At the DFT-r2SCAN level, HfV2WO10 (P4) (at 10 GPa) shows a volume of 11.5 Å³/atom.
At the AM05 level, AlIn2AgF6 (Fm-3m, no. 225) shows a volume of 15.4 Å³/atom.
At the DFT-r2SCAN level, Zn3Rb2O4 (C2/c, no. 15) shows a volume of 15.4 Å³/atom.
At the PET-OMat-S (machine-learned potential) level, CoRh2Cr (I4/mmm, no. 139) shows a volume of 12.9 Å³/atom.